{"formula": "Zr3Fe8Ga", "sg": "P3m1, No. 156", "xc": "r²SCAN", "nearest-neighbour spacing d(Fe–Fe) [angstrom]": 2.46, "nearest-neighbour bond length d(Fe–Ga) [angstrom]": 2.83, "nearest-neighbour bond length d(Zr–Fe) [angstrom]": 2.84}
{"formula": "SrAg2TeSe4", "sg": "Imma, No. 74", "xc": "r2SCAN+rVV10", "nearest-neighbour bond length d(Ag–Se) [angstrom]": 2.76, "nearest-neighbour bond length d(Te–Se) [angstrom]": 2.83, "nearest-neighbour bond length d(Sr–Se) [angstrom]": 3.01}
{"formula": "Eu2Cu(SO4)2(OH)4", "sg": "P2_1/c, No. 14", "xc": "r2SCAN+U", "nearest-neighbour bond length d(H–O) [angstrom]": 0.97, "nearest-neighbour bond length d(S–O) [angstrom]": 1.45, "nearest-neighbour bond length d(Cu–O) [angstrom]": 1.93, "nearest-neighbour bond length d(Eu–O) [angstrom]": 2.40}
{"formula": "C24H16Cl2Cu2N2O2", "sg": "P-1, No. 2", "xc": "r2SCAN+rVV10", "nearest-neighbour bond length d(H–C) [angstrom]": 1.08, "nearest-neighbour bond length d(N–C) [angstrom]": 1.32, "nearest-neighbour spacing d(C–C) [angstrom]": 1.36, "nearest-neighbour bond length d(C–O) [angstrom]": 1.36, "nearest-neighbour bond length d(N–Cu) [angstrom]": 1.93, "nearest-neighbour bond length d(Cu–Cl) [angstrom]": 2.28}
{"formula": "ordered Mg0.5Zn0.5Se0.5S0.5", "sg": "P3m1, No. 156", "xc": "r²SCAN", "nearest-neighbour bond length d(Zn–S) [angstrom]": 2.41, "nearest-neighbour bond length d(Mg–S) [angstrom]": 2.45, "nearest-neighbour bond length d(Zn–Se) [angstrom]": 2.45}
{"formula": "Ca2Al2O5", "sg": "Ima2, No. 46", "xc": "r²SCAN", "nearest-neighbour bond length d(Al–O) [angstrom]": 1.75, "nearest-neighbour bond length d(Ca–O) [angstrom]": 2.32}
{"formula": "Mg3AuGa3Ge2", "sg": "P-62m, No. 189", "xc": "r²SCAN", "nearest-neighbour bond length d(Ga–Ge) [angstrom]": 2.58, "nearest-neighbour bond length d(Au–Ga) [angstrom]": 2.68, "nearest-neighbour bond length d(Mg–Au) [angstrom]": 2.76}
{"formula": "Cs2KTlO3", "sg": "C2/m, No. 12", "xc": "r2SCAN+rVV10", "nearest-neighbour bond length d(Tl–O) [angstrom]": 2.12, "nearest-neighbour bond length d(K–O) [angstrom]": 2.54, "nearest-neighbour bond length d(Cs–O) [angstrom]": 2.75}
{"formula": "C24H18N10O10", "sg": "P-1, No. 2", "xc": "r2SCAN+rVV10", "nearest-neighbour bond length d(H–N) [angstrom]": 1.02, "nearest-neighbour bond length d(C–H) [angstrom]": 1.08, "nearest-neighbour bond length d(O–N) [angstrom]": 1.22, "nearest-neighbour bond length d(C–O) [angstrom]": 1.24, "nearest-neighbour spacing d(N–N) [angstrom]": 1.25, "nearest-neighbour bond length d(C–N) [angstrom]": 1.33}
{"formula": "CaFe2Ga2C", "sg": "P4/mmm, No. 123", "xc": "r²SCAN", "nearest-neighbour bond length d(Fe–C) [angstrom]": 1.95, "nearest-neighbour bond length d(Fe–Ga) [angstrom]": 2.50, "nearest-neighbour bond length d(Ca–C) [angstrom]": 2.83}
{"formula": "Co2PtNb4Se12", "sg": "C2/m, No. 12", "xc": "r2SCAN+rVV10", "nearest-neighbour bond length d(Co–Se) [angstrom]": 2.34, "nearest-neighbour bond length d(Pt–Se) [angstrom]": 2.44, "nearest-neighbour bond length d(Nb–Se) [angstrom]": 2.52}
{"formula": "C13H8BBr9N6Pd", "sg": "P-1, No. 2", "xc": "r2SCAN+rVV10", "nearest-neighbour bond length d(C–H) [angstrom]": 1.08, "nearest-neighbour bond length d(B–H) [angstrom]": 1.19, "nearest-neighbour bond length d(C–N) [angstrom]": 1.32, "nearest-neighbour spacing d(C–C) [angstrom]": 1.39, "nearest-neighbour bond length d(C–Br) [angstrom]": 1.85, "nearest-neighbour bond length d(Pd–C) [angstrom]": 2.11}
{"formula": "TiNi6Ga", "sg": "P4/mmm, No. 123", "xc": "r²SCAN", "nearest-neighbour bond length d(Ni–Ga) [angstrom]": 2.50, "nearest-neighbour spacing d(Ni–Ni) [angstrom]": 2.50, "nearest-neighbour bond length d(Ti–Ni) [angstrom]": 2.52}
{"formula": "CaPd4Ga2Al", "sg": "R-3m, No. 166", "xc": "r²SCAN", "nearest-neighbour bond length d(Pd–Al) [angstrom]": 2.41, "nearest-neighbour bond length d(Pd–Ga) [angstrom]": 2.54, "nearest-neighbour bond length d(Ca–Pd) [angstrom]": 3.06}
{"formula": "CaPd4CuSn2", "sg": "R-3m, No. 166", "xc": "r²SCAN", "nearest-neighbour bond length d(Pd–Cu) [angstrom]": 2.50, "nearest-neighbour bond length d(Pd–Sn) [angstrom]": 2.68, "nearest-neighbour bond length d(Ca–Pd) [angstrom]": 3.05}
{"formula": "ScRhSn4", "sg": "I4/mcm, No. 140", "xc": "r²SCAN", "nearest-neighbour bond length d(Rh–Sn) [angstrom]": 2.80, "nearest-neighbour bond length d(Sc–Sn) [angstrom]": 3.02}